DFT results

Calculations on SrPdNiGa5 (Imm2) with LDA yield a density of states within about 0.2 eV of the Fermi level of 0.300 states/eV per atom.

Calculations on Al5Co (P-3m1, No. 164) (lattice fixed to that of PtAl5) with PBEsol yield a density of states within about 0.2 eV of the Fermi level of 0.482 states/eV per atom, a spin polarisation near the Fermi level of -20.04 % and a largest spin moment on one atom of 0.637 μB.

With PBEsol, we obtain for Y5LiIn4 (P4/mmm) (at 3 GPa) a density of states within about 0.2 eV of the Fermi level of 0.654 states/eV per atom.

Calculations on BeSe2 (C2/m, No. 12) (at 2 gigapascals) with r²SCAN (remark: doubtful) yield a density of states within about 0.2 eV of the Fermi level of 0.169 states/eV per atom, a mean Fermi velocity of 5.308 10⁵ m/s and an enthalpy relative to the Pnnm structure of 89.48 meV/atom.

With r²SCAN, we obtain for ZnGa5 (Cmmm) a density of states within about 0.2 eV of the Fermi level of 0.331 states/eV per atom.

With vdW-DF-C09, we obtain for AlLaGe (P6/mmm, No. 191) a density of states within about 0.2 eV of the Fermi level of 0.337 states/eV per atom.

Calculations on HfNiCuIn (F-43m) (-3% biaxial strain in the (001) plane, other dimensions held) with MS0 yield a density of states within about 0.2 eV of the Fermi level of 0.372 states/eV per atom, a mean Fermi velocity of 4.694 10⁵ m/s, an energy relative to the unstrained cell of 31.59 meV/atom and a mean in-plane stress, positive in tension of -11.46 GPa.

With MS0, we obtain for a (11-20)-oriented Sn2Ca surface (R-3m, No. 166) (d_slab = 11.1 Å) a density of states within about 0.2 eV of the Fermi level of 0.667 states/eV per atom.

Calculations on Cu3Au-type Ir3Ti (-1% isotropic strain within the (111) plane) with HSE06 yield a density of states within about 0.2 eV of the Fermi level of 0.478 states/eV per atom, a mean Fermi velocity of 5.857 10⁵ m/s, an energy relative to the unstrained cell of 7.193 meV/atom and a mean in-plane stress, positive in tension of -8.395 GPa.

Calculations on V2Re7 (P-3m1) with PBEsol yield a density of states within about 0.2 eV of the Fermi level of 0.815 states/eV per atom.

With BEEF-vdW, we obtain for ReMoTiS6 (Cm, No. 8) a density of states within about 0.2 eV of the Fermi level of 0.205 states/eV per atom.

Calculations on TaTlCsCl6 (P3m1, No. 156) with LDA yield a density of states within about 0.2 eV of the Fermi level of 1.039 states/eV per atom.

Calculations on SnMn8 (I4/mmm, No. 139) with optB86b-vdW yield a density of states within about 0.2 eV of the Fermi level of 1.191 states/eV per atom.

With PBEsol, we obtain for ScPd2InGa2 (P-3m1) a density of states within about 0.2 eV of the Fermi level of 0.497 states/eV per atom, a shear modulus (Hill average) of 31.24 GPa, a Young's modulus (Hill average) of 85.57 GPa, an elastic constant C11 of 192.1 GPa, an elastic constant C12 of 110.5 GPa and an elastic constant C13 of 70.01 GPa.

With LDA, we obtain for a (101)-oriented Rh2FeHf3 surface (P4/mmm, No. 123) (d_slab = 11.9 Å) a density of states within about 0.2 eV of the Fermi level of 0.822 states/eV per atom, a spin polarisation near the Fermi level of 6.49 % and a largest spin moment on one atom of 0.441 μB.

With r²SCAN, we obtain for SnNi2Sb (P-6m2, No. 187) a density of states within about 0.2 eV of the Fermi level of 0.474 states/eV per atom, a mean Fermi velocity of 6.796 10⁵ m/s, a Drude plasma energy (mean over directions) of 6.365 eV, a Drude plasma energy (in the basal plane) of 6.991 eV, a Drude plasma energy (along c) of 4.877 eV and a resistivity times mean free path, ρλ (mean over directions) of 9.614 10⁻¹⁶ Ω m².

With LAK, we obtain for As2Te5 (C2/m, No. 12) a density of states within about 0.2 eV of the Fermi level of 0.068 states/eV per atom.

Calculations on a (11-20)-oriented In3Ag surface (P-6m2, No. 187) (d_slab = 8.1 Å) with HSE06 yield a density of states within about 0.2 eV of the Fermi level of 0.395 states/eV per atom.

With PBEsol, we obtain for W2Zr2N3 (C2/m, No. 12) (+1.6% uniaxial deformation along [100], cell otherwise fixed) a density of states within about 0.2 eV of the Fermi level of 0.255 states/eV per atom, an energy relative to the unstrained cell of 4.082 meV/atom and a uniaxial stress, positive in tension of 6.594 GPa.

Calculations on TaZr2Se4Te2 (P3m1, No. 156) with LDA yield a density of states within about 0.2 eV of the Fermi level of 0.408 states/eV per atom.

With HSE12, we obtain for NiCo2Si2 (R3m, No. 160) a density of states within about 0.2 eV of the Fermi level of 0.311 states/eV per atom.

Calculations on Ru5Rh (Cmmm, No. 65) with BLYP yield a density of states within about 0.2 eV of the Fermi level of 1.070 states/eV per atom.

Calculations on Hg3K6O (C2/m, No. 12) (at 1 gigapascals) with LDA yield a density of states within about 0.2 eV of the Fermi level of 0.546 states/eV per atom.

Calculations on Pt2RhTa (P4/mmm, No. 123) with r²SCAN yield a density of states within about 0.2 eV of the Fermi level of 0.236 states/eV per atom, a mean Fermi velocity of 3.814 10⁵ m/s, a shear modulus (Hill average) of 137.1 GPa, a Young's modulus (Hill average) of 355.2 GPa, an elastic constant C11 of 427.5 GPa and an elastic constant C12 of 222.9 GPa.

Calculations on CuPdPtV (F-43m, No. 216) with PBEsol yield a density of states within about 0.2 eV of the Fermi level of 1.171 states/eV per atom and a mean Fermi velocity of 2.049 10⁵ m/s.

Calculations on MoGeO2 (R-3m, No. 166) with PBEsol (remark: doubtful) yield a density of states within about 0.2 eV of the Fermi level of 0.335 states/eV per atom.

With PBEsol+D3(BJ), we obtain for BaMgZn2Ga2 (P-3m1) a density of states within about 0.2 eV of the Fermi level of 0.423 states/eV per atom.

With PBEsol, we obtain for KSmO2 (R-3m) (+1.5% uniaxial strain along [11-20]) a density of states within about 0.2 eV of the Fermi level of 1.585 states/eV per atom, a mean Fermi velocity of 0.522 10⁵ m/s, a spin polarisation near the Fermi level of 100 %, a largest spin moment on one atom of 5.034 μB, an energy relative to the unstrained cell of 1.548 meV/atom and a uniaxial stress, positive in tension of 2.054 GPa.

Calculations on a (110) film of Ca3Sr4 (~10 Å thick ({110} of the parent cubic lattice), outermost Ca replaced by Sc) with vdW-DF-cx yield a density of states within about 0.2 eV of the Fermi level of 1.917 states/eV per atom.

Calculations on Al2Ti3Hf (P-3m1, No. 164) with r2SCAN-L yield a density of states within about 0.2 eV of the Fermi level of 1.013 states/eV per atom.

With PBEsol, we obtain for Al2CuCo (I4/mmm, No. 139) a density of states within about 0.2 eV of the Fermi level of 0.488 states/eV per atom.

Calculations on Al3MoSc2 (R-3m, No. 166) with HSEsol+SOC yield a density of states within about 0.2 eV of the Fermi level of 0.523 states/eV per atom.